DFT results

r2SCAN meta-GGA gives B2Fe7Zr3 [#166] an average Bader volume per Zr atom of 14.0 Å^3, an average Bader volume per Fe atom of 13.3 Å^3 and an average Bader volume per B atom of 9.9 Å^3.

r2SCAN meta-GGA gives Ge2In3La2 [#12] an average Bader volume per La atom of 24.0 Å^3, an average Bader volume per In atom of 26.7 Å^3 and an average Bader volume per Ge atom of 25.6 Å^3.

r2SCAN+rVV10 gives BiLa3Rh [#63] an average Bader volume per La atom of 26.8 Å^3, an average Bader volume per Rh atom of 31.2 Å^3 and an average Bader volume per Bi atom of 43.0 Å^3.

r2SCAN meta-GGA predicts that Hf2LaLiN4 [#63] has an average Bader volume per Li atom of 2.4 Å^3, an average Bader volume per La atom of 18.0 Å^3, an average Bader volume per Hf atom of 10.7 Å^3 and an average Bader volume per N atom of 14.1 Å^3.

r2SCAN meta-GGA gives CuHf3Sb2Zr3 [#189] an average Bader volume per Hf atom of 19.5 Å^3, an average Bader volume per Zr atom of 17.1 Å^3, an average Bader volume per Cu atom of 20.6 Å^3 and an average Bader volume per Sb atom of 30.2 Å^3.

r2SCAN meta-GGA gives C2Ge2NbTi3 [#156] an average Bader volume per Ti atom of 9.3 Å^3, an average Bader volume per Nb atom of 13.1 Å^3, an average Bader volume per Ge atom of 21.0 Å^3 and an average Bader volume per C atom of 12.6 Å^3.

r2SCAN meta-GGA predicts that Pt5Ti3 [#72] has an average Bader volume per Ti atom of 9.0 Å^3 and an average Bader volume per Pt atom of 19.2 Å^3.

r2SCAN+U gives delafossite AgCoO2 [#166] an average Bader volume per Ag atom of 16.5 Å^3, an average Bader volume per Co atom of 7.2 Å^3 and an average Bader volume per O atom of 9.9 Å^3.

r2SCAN+rVV10 predicts that K4La3NpTe8 [#166] has an average Bader volume per K atom of 22.6 Å^3, an average Bader volume per La atom of 23.8 Å^3, an average Bader volume per Np atom of 24.5 Å^3 and an average Bader volume per Te atom of 52.7 Å^3.

r2SCAN meta-GGA gives AlTi2V2 [#139] an average Bader volume per Ti atom of 12.7 Å^3, an average Bader volume per V atom of 15.6 Å^3 and an average Bader volume per Al atom of 20.4 Å^3.

r2SCAN+rVV10 gives Rb8Sb2Se [Immm] an average Bader volume per Rb atom of 32.6 Å^3, an average Bader volume per Sb atom of 71.6 Å^3 and an average Bader volume per Se atom of 57.5 Å^3.

r2SCAN meta-GGA predicts that Cs2Rb3IrO6 [C2/m] has an average Bader volume per Cs atom of 32.1 Å^3, an average Bader volume per Rb atom of 26.4 Å^3, an average Bader volume per Ir atom of 10.6 Å^3 and an average Bader volume per O atom of 15.4 Å^3.

r2SCAN meta-GGA predicts that CaIr3Sn2 [#191] has an average Bader volume per Ca atom of 14.3 Å^3, an average Bader volume per Ir atom of 23.4 Å^3 and an average Bader volume per Sn atom of 17.0 Å^3.

r2SCAN meta-GGA predicts that Pd8SiZr2 [#71] has an average Bader volume per Zr atom of 12.6 Å^3, an average Bader volume per Pd atom of 17.7 Å^3 and an average Bader volume per Si atom of 9.6 Å^3.

r2SCAN meta-GGA gives BaRhGa3 [Imma] an average Bader volume per Ba atom of 27.2 Å^3, an average Bader volume per Rh atom of 22.9 Å^3 and an average Bader volume per Ga atom of 20.1 Å^3.

r2SCAN meta-GGA predicts that CaRuSi3 [#107] has an average Bader volume per Ca atom of 12.9 Å^3, an average Bader volume per Ru atom of 22.9 Å^3 and an average Bader volume per Si atom of 16.7 Å^3.

r2SCAN meta-GGA gives Cu6MoSe8Ti [#111] an average Bader volume per Cu atom of 14.6 Å^3, an average Bader volume per Ti atom of 10.0 Å^3, an average Bader volume per Mo atom of 14.9 Å^3 and an average Bader volume per Se atom of 29.8 Å^3.

r2SCAN+rVV10 predicts that TlRe3S4Cl2 [P-1] has an average Bader volume per Tl atom of 30.0 Å^3, an average Bader volume per Re atom of 13.0 Å^3, an average Bader volume per S atom of 24.5 Å^3 and an average Bader volume per Cl atom of 28.6 Å^3.

r2SCAN meta-GGA gives CaCoIrGe2 [I-4m2] an average Bader volume per Ca atom of 13.1 Å^3, an average Bader volume per Co atom of 13.8 Å^3, an average Bader volume per Ir atom of 22.3 Å^3 and an average Bader volume per Ge atom of 18.0 Å^3.

r2SCAN meta-GGA gives Ni2Zn [#12] an average Bader volume per Ni atom of 11.4 Å^3 and an average Bader volume per Zn atom of 10.8 Å^3.

r2SCAN+rVV10 predicts that C12H12N2O5 [#2] has an average Bader volume per C atom of 8.6 Å^3, an average Bader volume per H atom of 5.8 Å^3, an average Bader volume per O atom of 15.9 Å^3 and an average Bader volume per N atom of 9.0 Å^3.

r2SCAN meta-GGA predicts that CaCoRhGe2 [I-4m2] has an average Bader volume per Ca atom of 13.2 Å^3, an average Bader volume per Co atom of 14.3 Å^3, an average Bader volume per Rh atom of 19.6 Å^3 and an average Bader volume per Ge atom of 18.9 Å^3.

r2SCAN meta-GGA predicts that Au4Ba3Sr4 [#71] has an average Bader volume per Ba atom of 33.2 Å^3, an average Bader volume per Sr atom of 26.3 Å^3 and an average Bader volume per Au atom of 49.4 Å^3.

r2SCAN meta-GGA predicts that CoFe4Rh [#12] has an average Bader volume per Fe atom of 11.3 Å^3, an average Bader volume per Co atom of 12.1 Å^3 and an average Bader volume per Rh atom of 16.2 Å^3.

r2SCAN+rVV10 gives Na2GeO2(OH)2·5H2O [#4] an average Bader volume per Na atom of 8.5 Å^3, an average Bader volume per Ge atom of 8.1 Å^3, an average Bader volume per O atom of 17.8 Å^3 and an average Bader volume per H atom of 1.7 Å^3.

r2SCAN meta-GGA predicts that BiNaRh [#129] has an average Bader volume per Na atom of 9.8 Å^3, an average Bader volume per Rh atom of 21.3 Å^3 and an average Bader volume per Bi atom of 38.2 Å^3.

r2SCAN meta-GGA predicts that Ag2O5S [#12] has an average Bader volume per Ag atom of 17.9 Å^3, an average Bader volume per S atom of 3.6 Å^3 and an average Bader volume per O atom of 14.8 Å^3.

r2SCAN+rVV10 gives LiHg2I [Cmcm] an average Bader volume per Li atom of 4.4 Å^3, an average Bader volume per Hg atom of 28.9 Å^3 and an average Bader volume per I atom of 50.3 Å^3.

r2SCAN meta-GGA gives BaSi6 [#63] an average Bader volume per Ba atom of 24.2 Å^3 and an average Bader volume per Si atom of 19.4 Å^3.

r2SCAN meta-GGA predicts that Fe8Hf3Mg [#160] has an average Bader volume per Mg atom of 5.5 Å^3, an average Bader volume per Hf atom of 14.7 Å^3 and an average Bader volume per Fe atom of 15.2 Å^3.

r2SCAN meta-GGA gives AlCa2Pt4Zn3 [#115] an average Bader volume per Ca atom of 13.6 Å^3, an average Bader volume per Pt atom of 27.0 Å^3, an average Bader volume per Zn atom of 13.8 Å^3 and an average Bader volume per Al atom of 7.6 Å^3.

r2SCAN meta-GGA predicts that Hf3Rh2Pd [Cmmm] has an average Bader volume per Hf atom of 13.6 Å^3, an average Bader volume per Rh atom of 21.6 Å^3 and an average Bader volume per Pd atom of 21.0 Å^3.